Simulation summary

Task: estimate the r2SCAN+U result for monoclinic MoO$_{6}$Sr$_{2}$Ti in C2/m (remark: has imaginary modes; without LO-TO splitting).
Answer: highest optical phonon frequency at Γ 811 cm^-1

Q: What does PBEsol give for Cs3SO4F in P-43m (remark: without LO-TO splitting)?
A: The highest optical phonon frequency at Γ is 1035 cm^-1.

Task: estimate the PET-OMAD-S (machine-learned potential) result for Ge2Pb9C5 in R3m (remark: without LO-TO splitting).
Answer: highest optical phonon frequency at Γ 627 cm^-1

Q: What does PET-MAD-S 1.6 (machine-learned potential) give for Li2ZnGeS4 in I-42m (remark: without LO-TO splitting)?
A: The highest optical phonon frequency at Γ is 415 cm^-1.